Ir₅Au in No. 123 was studied in HSE06, where its cell volume equals 87.28 Å³ and its number of formula units Z equals 1. BN in Fmm2 was studied in r²SCAN+D4, where its cell volume V equals 72.00 Å³ and its number of formula units Z equals 4. Within r²SCAN, ErRuO4 in P21/c is found to have a unit cell volume (Z = 4) of 281.3 Å³ and a volume per atom of 11.72 Å³. CeCdAsN in No. 129 was studied in r²SCAN, where its unit-cell volume (Z = 2) equals 156.6 Å³. Within r²SCAN, Cr4SnS8 in F-43m is found to have a unit cell volume of 1042 Å³ and a number of atoms in the cell of 52. Within PET-OMat-S (machine-learned potential), TiWRuC in P63mc is found to have a unit-cell volume (8 atoms) of 103.0 Å³. TiSi in No. 123 was studied in r²SCAN, where its conventional cell volume equals 28.54 Å³, its number of formula units Z equals 1 and its volume per atom equals 14.27 Å³. Ca2HfMoO6 in Fm-3m was studied in LDA, where its unit cell volume equals 495.4 Å³ and its number of atoms in the cell equals 40. ScInN2 in P3m1 was studied in r²SCAN, where its cell volume V equals 144.8 Å³ and its number of atoms in the cell equals 12. Within r²SCAN, Sc₂Mg₃Ni₄Al₇ in No. 8 is found to have a unit-cell volume of 513.0 Å³ and a number of atoms in the cell of 32. Within r²SCAN+rVV10, ZrIn₃ in No. 139 is found to have a volume of the conventional unit cell (16 atoms) of 351.4 Å³ and a volume per atom of 21.96 Å³. Within SCAN+rVV10, cubic TiO₂ in No. 225 is found to have a unit cell volume (Z = 4) of 109.8 Å³ and a volume per atom of 9.154 Å³. Li₂BiO₃ in No. 5 was studied in r²SCAN, where its conventional cell volume (Z = 4) equals 272.2 Å³. Within r²SCAN+D3(BJ), CsRbLiInCl₆ in No. 216 is found to have a unit cell volume (Z = 4) of 1051 Å³. Within r²SCAN, HgPtTeO₆ in No. 163 is found to have a unit cell volume (Z = 2) of 234.2 Å³. CaCo₂Si₂ in No. 139 was studied in MS0, where its conventional cell volume (Z = 2) equals 146.8 Å³. 4H-ZnS in P63mc was studied in PBE, where its cell volume V equals 161.8 Å³ and its number of formula units Z equals 4. Zr₂MnCu in No. 123 was studied in PET-OMat-S (machine-learned potential), where its cell volume equals 67.45 Å³ and its number of atoms in the cell equals 4. Within PET-OMat-S (machine-learned potential), Mg3ZnSe4 in I-42m is found to have a unit cell volume of 418.1 Å³ and a number of formula units Z of 2. CdNb₂O₆ in No. 38 was studied in PET-OMAD-S+D3(BJ) (machine-learned potential), where its unit cell volume equals 341.1 Å³ and its number of atoms in the cell equals 18. TiAl₇ in No. 225 was studied in EAM (force field), where its unit-cell volume equals 539.6 Å³ and its number of atoms in the cell equals 32. Si3GeGa2 in F222 was studied in r²SCAN, where its cell volume V (24 atoms) equals 404.4 Å³. Within r²SCAN, CsZnIrF₆ in No. 74 is found to have a unit cell volume (Z = 4) of 573.1 Å³. Within r²SCAN, La₃RhPd₂In₂Sn in No. 38 is found to have a unit cell volume of 429.1 Å³ and a number of formula units Z of 2.